PET-OMAD-S (machine-learned potential) gives θ-Al2Cu a cell volume (12 atoms) of 173.5 Å³ and a volume per atom of 14.46 Å³.
r²SCAN predicts that PbAl2S3 (P-3m1) has a unit-cell volume of 551.3 Å³ and a number of formula units Z of 4.